Computed values

NaCm(SeO4)2 (P-1, triclinic); r²SCAN; total moment μ_tot 0.00 μB per formula unit
RuCuSrO5 (C2/c, monoclinic); r2SCAN+U; Js 0.12 T; spin polarization P at the Fermi energy 100 %
Ga2TlNaTe4 (I422, tetragonal); r2SCAN+rVV10; average volume per atom 29 Å³ per atom
I2AsF6 (C2/m, monoclinic); r2SCAN+rVV10; energy above the convex hull 6 meV atom⁻¹; crystal binding energy relative to isolated atoms 3.04 eV per atom; crystal density 4.31 g/cm3; formation energy with SOC -1.797 eV per atom
In2CoMg6 (P-62m, hexagonal); r²SCAN; N_3d(EF) of Co in states/(eV·Co atom) 0.86; N_5s(EF) of In in states/(eV·In atom) 0.055; N_5p(EF) of In in states/(eV·In atom) 0.61
Sn2Sc2Sr2O (I4/mmm, tetragonal); r²SCAN; imaginary part of the interband dielectric function at 0.5 eV 17; imaginary part of the interband dielectric function at 0.75 eV 17; imaginary part of the interband dielectric function at 1 eV 13; imaginary part of the interband dielectric function at 1.25 eV 12; imaginary part of the interband dielectric function at 1.5 eV 14; imaginary part of the interband dielectric function at 2 eV 12
CrScCAs(21-30) (P63mc, hexagonal); r²SCAN; work function Φ 4.1 eV
Cd2SiO4 (I-42d), on the lattice of Zn2SiO4; MACE-MPA-0 (machine-learned potential); lowest zone-center optical phonon frequency (negative if imaginary) 44.62 1/cm
AgCsSe (Cmcm, orthorhombic); r2SCAN+rVV10; EFG Vzz (Se) -17.9 ×10²¹ V/m²; η of the EFG at Se 0.92
Fm-3m Au(110) on R-3m RbErS2(10-14), fit 3; r2SCAN+rVV10; minimum interfacial distance 2.53 Å; interfacial dipole energy 1.82 eV
MgTl2CsCl5 (Immm, orthorhombic); r2SCAN+rVV10; EFG Vzz (Mg) -0.157 ×10²¹ V/m²; η of the EFG at Mg 0.81; magnitude of CQ(Mg) 0.755 MHz; highest NQR transition frequency for Mg 0.206 MHz
AuCdRbS2 (P2/c, monoclinic); r²SCAN; Eg (r2SCAN, no SOC) 2.40 eV; vs lab value: AuCdRbS2 (orthorhombic): band gap = 2.81 eV